First-principles data

crystal & symmetry & case & method & remark & defect formation enthalpy ΔH$_{f}$ [eV] \\
\hline
cubic RuAl$_{12}$ & Im$\bar{3}$, no. 204 & neutral aluminum vacancy, 26-atom cell, Al-rich & r2SCAN+rVV10+SOC & doubtful: it includes the strain energy of another functional's geometry & 1.05 \\
orthorhombic Y$_{2}$Rh$_{3}$Sn$_{5}$ & Cmc2$_{1}$, no. 36 & neutral tin vacancy, site 4a at 0 0.21 0.24, Sn-rich & r²SCAN & - & 1.80 \\
Co2Al9 & P21/c & neutral Co vacancy, Co-rich & r²SCAN & - & 2.52 \\
monoclinic Sn$_{2}$Ge$_{3}$Se$_{4}$Te & Cm, no. 8 & neutral selenium antisite on the tin site (next to 4 Se and 2 Te), 30-atom cell, from the pure elements & r²SCAN & doubtful: it includes the strain energy of another functional's geometry & 1.47 \\
tetragonal La$_{2}$AsTe & P4/mmm, no. 123 & neutral tellurium antisite on the arsenic site, 32-atom cell, from the pure elements & HSE06 & doubtful: it includes the strain energy of another functional's geometry & -0.24 \\
tetragonal Tl$_{2}$CdSnTe$_{4}$ & I$\bar{4}$2m, no. 121 & neutral tellurium vacancy, Te-rich & r2SCAN+rVV10 & - & 1.23 \\
orthorhombic YCuO$_{3}$ & Pbcm, no. 57 & neutral oxygen vacancy, site 4c at 0.34 0.25 0, O-rich & r²SCAN & - & 1.85 \\
tetragonal Mg$_{2}$LaSi$_{2}$ & P4/mmm, no. 123 & neutral silicon vacancy, 40-atom cell, from the pure elements & MACE-MPA-0 (machine-learned potential) & - & 1.38 \\
monoclinic barium thiosilicate & P2$_{1}$/m, no. 11 & neutral sulfur antisite on the silicon site, 28-atom cell, from the pure elements & r²SCAN & - & 4.63 \\
monoclinic Ag$_{2}$Al & Cm, no. 8 & neutral aluminum antisite on the silver site (site 4 of 4), 36-atom cell, Al-rich & HSE06 & doubtful: it includes the strain energy of another functional's geometry & -0.02 \\
hexagonal SrYSi$_{4}$N$_{7}$ & P6$_{3}$mc, no. 186 & neutral silicon vacancy, site 2a at 0 0 0.45, Si-rich & r²SCAN & - & 7.47 \\
trigonal ZrCo$_{3}$Ni$_{3}$Ge$_{6}$ & P31m, no. 157 & neutral nickel vacancy, 39-atom cell, from the pure elements & PBEsol & - & 0.96 \\
trigonal WMo$_{2}$VTe$_{8}$ & P3m1, no. 156 & neutral tellurium self-interstitial, 36-atom cell, from the pure elements & HSE06 & doubtful: it includes the strain energy of another functional's geometry & 1.81 \\
tetragonal Ti$_{2}$Pt$_{9}$In & P4/mmm, no. 123 & neutral titanium vacancy, 24-atom cell, from the pure elements & PBEsol & - & 4.52 \\
tetragonal Sr$_{2}$Au$_{4}$Zn$_{3}$Ga & P$\bar{4}$m2, no. 115 & neutral gallium antisite on the gold site (site 2 of 3), 30-atom cell, from the pure elements & vdW-DF3-opt2 & doubtful: it includes the strain energy of another functional's geometry & 0.39 \\
Ba3Pd4Au4 & I-42m & neutral Au vacancy, 33-atom cell, from the pure elements & r2SCAN+SOC & doubtful: it includes the strain energy of another functional's geometry & 1.32 \\
monoclinic La$_{2}$GaN$_{3}$ & C2/c, no. 15 & neutral gallium vacancy, Ga-rich & r²SCAN & - & 4.61 \\
HgCdO2 & C2/m & neutral Hg vacancy, Hg-rich & r²SCAN & - & 2.68 \\
monoclinic TiNbWAl$_{9}$ & Cm, no. 8 & neutral aluminum vacancy (next to 8 Al, 3 Ti and 1 W), 36-atom cell, from the pure elements & r²SCAN & - & 2.35 \\
LaBSiO$_{5}$ stillwellite & P3$_{1}$, no. 144 & neutral oxygen vacancy (site 3 of 5), 24-atom cell, from the pure elements & r²SCAN & - & 6.16 \\
cubic ZrRu$_{2}$Sn & Fm$\bar{3}$m, no. 225 & neutral ruthenium antisite on the tin site, 32-atom cell, from the pure elements & PBEsol & - & 3.29 \\
trigonal In$_{8}$Se$_{7}$S & P3m1, no. 156 & neutral selenium vacancy (site 2 of 7), 48-atom cell, from the pure elements & SevenNet-l3i5+D3(BJ) (machine-learned potential) & - & 2.00 \\
tetragonal La$_{2}$Ga$_{2}$Sn & P4/mbm, no. 127 & neutral gallium vacancy, 30-atom cell, from the pure elements & PBEsol & - & 1.25 \\
BaYCuS3 & Cmcm & neutral S vacancy, site 4c at 0 0.93 0.25, S-rich & r²SCAN & - & 4.20 \\